Formula & Space group & Case & Method & Remark & Result \\
\hline
Ag2Al2TeS3 & C2, no. 5 & - & DFT (r2SCAN) & - & electron Frohlich coupling 0.494; electron polaron binding 19 meV; electron polaron mass 0.25 m_e; mean longitudinal polar phonon 37 meV \\
Cs2PaF7 & C2/c & electrons & r2SCAN with spin–orbit coupling & The electrons are so heavy that they may hop rather than move in bands, which the calculation assumes & highest power factor over relaxation time (300 K) 0.26 ×10¹⁰ W/(m K² s); highest power factor over relaxation time (600 K) 0.39 ×10¹⁰ W/(m K² s); highest power factor over relaxation time (900 K) 0.43 ×10¹⁰ W/(m K² s) \\